DFT results

When Ba2CuWO6 (I4/mmm) is calculated with r2SCAN meta-GGA, the phonon entropy at 50 K is 21 J/(mol K), the phonon entropy at 100 K is 72 J/(mol K), the phonon entropy at 200 K is 168 J/(mol K), the phonon entropy at 298 K is 242 J/(mol K), the phonon entropy at 600 K is 397 J/(mol K) and the phonon entropy at 1000 K is 520 J/(mol K).
When Sc2RhSn6 (Cmmm) is calculated with r2SCAN meta-GGA, the E_above_hull is 25 meV per atom, the atomisation energy per atom is 4.11 eV per atom, the density of states at the Fermi level is 0.48 per eV per atom, the bare electronic specific heat coefficient γ is 10.17 mJ/(mol K²), the crystallographic density D<sub>x</sub> is 7.29 g/cm3 and the energy of formation including the spin-orbit interaction is -0.433 eV per atom.